## triclinic MgIn₂SeSTe₂ [P1]
HSE06 hybrid DFT results
density: 4.620 g/cc
mean nearest-neighbour distance: 2.587 Å
lattice parameter along the a axis: 6.058 Å
b-axis length: 6.207 Å
lattice parameter c: 7.290 Å
mean bond length at the Se site for 3-fold coordination: 2.619 Å

## monoclinic Sc₆CO₂N₃ [C2/m]
r2SCAN meta-GGA results
shear modulus G: 153 GPa
E-modulus: 366 GPa
ν: 0.19
density: 4.30 g/cc
bulk modulus under hydrostatic loading: 198 GPa
universal anisotropy index (5G_V/GR + KV/KR − 6): 0.01

## monoclinic LiTiF₅ [C2/c], Al_Ti defect
r2SCAN with HSE06 band edges results
remark: further charges may be stable
charge-state transition level (0/-) referenced to the VBM: 3.44 eV
charge-state transition level (0/-) under the CBM: 2.93 eV

## tetragonal Ti₂Co₃Ni₂Al₃ [P4mm], +4.5% strain applied along the [100] axis
DFT (PBEsol) results
V/N: 12.1 Å³/atom

## monolayer GeBi₂Te₄ stacked on monolayer HfNCl
r2SCAN+rVV10 results
interlayer binding energy: 12.9 meV/Å^2
vdW gap width: 3.48 Å
interface dipole: 0.121 eV

## orthorhombic Rh₂SiAs [Pmc2₁]
r2SCAN meta-GGA results
plasma energy: 3.73 eV
Fermi-surface rms average of vF: 7.18 ×10⁵ m/s
ρ0 × λ: 25.6 ×10⁻¹⁶ Ω m²
smallest intraband plasma frequency: 2.79 eV
plasma frequency along the direction where it is highest: 4.86 eV
product of resistivity and electron mean free path along the most favourable axis: 15.0 ×10⁻¹⁶ Ω m²

## monoclinic Zn₄O(PO₄)₂ [P2₁]
r2SCAN meta-GGA results
Zn 3d PDOS per atom integrated over occupied states: 9.9
barycentre of the filled part of the Zn 3d band referenced to the valence band edge Ev: -4.45 eV
P 3p PDOS per atom integrated over occupied states: 1.0
barycentre of the filled part of the P 3p band referenced to the valence band edge Ev: -5.81 eV
O 2p PDOS per atom integrated over occupied states: 5.2
barycentre of the filled part of the O 2p band referenced to the valence band edge Ev: -3.47 eV

## orthorhombic Rh₂SiBi [Pmc2₁]
r2SCAN meta-GGA results
stiffness matrix element C11: 198 GPa
stiffness matrix element C12: 116 GPa
stiffness matrix element C13: 115 GPa
stiffness matrix element C22: 203 GPa
stiffness matrix element C23: 98.9 GPa
stiffness matrix element C33: 216 GPa

## Ba3Te4O11 [P-1]
r2SCAN meta-GGA results
hull distance: 0.0 meV per atom
cohesive energy: 4.53 eV per atom
density: 5.42 g/cc
formation energy per atom including spin-orbit coupling: -1.938 eV per atom

## tetragonal CaMnRhP₂ [I4̄m2]
MACE-MPA-0 (machine-learned potential) results
V/N: 15.6 Å³/atom

## rhombohedral AuAg [R3̄m]
DFT-LDA results
formation enthalpy: -0.05 eV per atom
experiment: Ag0.5Au0.5 (alloy, Fm-3m): formation enthalpy = -0.95 kcal/mol (solid solution)

## tetragonal CaFeSnF₆ [P4₂nm]
r2SCAN+U results
principal EFG component Vzz at the Sn site: -8.78 ×10²¹ V/m²
η of the EFG at Sn: 0.60

## rhombohedral BaNiF₆ (112̄0) with an orthorhombic Mo₂C (101) overlayer
r2SCAN+rVV10 results
remark: this method failed a lab check: work of separation
work of separation: 3.17 J/m²

## tetragonal ZnBe₃O₄ [I4̄2m], neutral V_Zn defect, Zn-rich growth conditions
r2SCAN meta-GGA results
E_f (unrelaxed): 6.30 eV
Δμ_tot: 2 μB

## tetragonal BaSrCu₂S₂F₂ [P4mm]
HSE06 hybrid DFT results
calculated widest band gap in the vicinity of the Fermi level: 2.933 eV
calculated E_gap (HOMO-LUMO): 2.933 eV

## trigonal Ag₂Au₇ [P3̄1m]
r2SCAN meta-GGA results
minimum Ag–Au interatomic distance: 2.90 Å
minimum Au–Au interatomic distance: 2.90 Å

## olivine-type Ca₂GeO₄, Li_Ca defect, Wyckoff position 4a (0, 0, 0)
DD-RSH-CAM results
remark: further charges may be stable
charge-state transition level (0/-) referenced to the VBM: 2.89 eV
charge-state transition level (0/-) under the CBM: 4.80 eV

## trigonal NaAlMo₂O₈ [P3̄m1]
r2SCAN shifted to the HSE06 gap results
refractive index n (λ → ∞): 1.92
high-frequency dielectric constant: 3.67
real refractive index (589 nm): 1.96
Δn (long-wavelength limit): 0.041
birefringence (λ = 589 nm): 0.043
Abbe number Vd: 29

## tetragonal Bi₂NiO₆ [P4₂/mnm], (100) surface plane, outermost layer 3 O, subsurface Bi₂Ni
r2SCAN meta-GGA results
surface energy γ: 1.03 J/m²

## monoclinic NbO₂ [P2₁/c]
r2SCAN + SOC results
remark: The undoped crystal's own electrons and holes change the coefficient by 10 μV/K or more up to 10¹⁹ per cm³ at 600 K and up to 10²⁰ at 900 K, and the second set's often at heavier doping and lower temperature too. Those values, of which some even have their sign reversed, hang on the gap, and on giving electrons and holes the same relaxation time. r2SCAN usually makes a gap too narrow. HSE06 gives these bands a gap of 1.16 eV
undoped conductivity σ divided by scattering time τ at room temperature: 0.0014 ×10¹⁸ per Ω m s
undoped conductivity σ divided by scattering time τ at 600 K: 0.22 ×10¹⁸ per Ω m s
undoped conductivity σ divided by scattering time τ at 900 K: 1.5 ×10¹⁸ per Ω m s

## Ga4Al5 [Cmmm]
r2SCAN meta-GGA results
V/N: 16.9 Å³/atom

## cubic ordered Cs₀.₈₇₅Li₀.₁₂₅Sn [Pa3̄], (210) surface plane
r2SCAN meta-GGA results
surface ionisation energy: 2.05 eV

## orthorhombic CrAsSe₃ [Pnma]
r2SCAN+rVV10 results
principal EFG component Vzz at the Cr site: -1.02 ×10²¹ V/m²
η of the EFG at Cr: 0.98
magnitude of the Cr quadrupole coupling constant: 3.70 MHz
max. NQR freq. (Cr): 2.12 MHz
principal EFG component Vzz at the As site: -13.6 ×10²¹ V/m²
η of the EFG at As: 0.03

## monoclinic HfPN₃ [C2/c]
r2SCAN meta-GGA results
B/G ratio: 1.80
longitudinal wave speed cL: 6.94 km/s
shear wave velocity: 3.92 km/s
average elastic wave velocity vm: 4.36 km/s
Debye temperature: 588 K
minimal lattice thermal conductivity (k_min): 1.7 W/m·K